TlAg2AsO4 (space group I-42m) by DFT (r2SCAN) => energy above the convex hull 0.0 meV per atom, cohesion energy 3.66 eV/atom, ρ 7.35 g/cm^3, ΔH_f (incl. SOC) -0.880 eV/atom
F5LuPb (space group C2/c, #15) by DFT (r2SCAN) => energy above the convex hull 12 meV per atom, cohesion energy 5.27 eV/atom, ρ 8.32 g/cm^3, ΔH_f (incl. SOC) -3.560 eV/atom